* CGeSnTa (space group No. 156): PET-OMat-S (machine-learned potential) conventional cell volume (Z = 2) 152.5 Å³
* ScSn4Y2Zr (space group No. 8): r2SCAN+SOC conventional cell volume (Z = 2) 406.4 Å³
* ordered BiSbS1.5Te1.5 (space group No. 166): HSE06+D3(BJ) conventional cell volume (hexagonal axes) 821.4 Å³, number of atoms in the cell 30
* Ga3In2Mg (space group No. 15): r2SCAN conventional cell volume 509.8 Å³, number of atoms in the cell 24
* BiNaTe2 (space group No. 166): PBE conventional cell volume (hexagonal axes, 12 atoms) 404.0 Å³
* LiMnO5P (space group No. 2): r2SCAN conventional cell volume 158.4 Å³, number of atoms in the cell 16
* HfN2OTi (space group No. 107): WC conventional cell volume (Z = 2) 156.0 Å³, volume per atom 15.60 Å³
* Al4LaMg (space group No. 216): MACE-MPA-0 (machine-learned potential) conventional cell volume (24 atoms) 501.5 Å³, volume per atom 20.90 Å³